Crystal	Space group	Case	Method	Result
Cu₂GaAlO₄	P3̄m1	Mg_Cu	r2SCAN with HSE06 band edges	emission FWHM at 300 K for hole capture in charge state 0 0.36 eV
Fe₃CoP₄	Pm	-	DFT (r2SCAN)	free-carrier plasma frequency 2.12 eV; root-mean-square Fermi velocity 3.30 ×10⁵ m/s; product of resistivity and mean free path 42.3 ×10⁻¹⁶ Ω m²; lowest free-carrier plasma energy 1.86 eV; ωp,max 2.31 eV; figure of merit ρλ along the optimal transport axis 38.5 ×10⁻¹⁶ Ω m²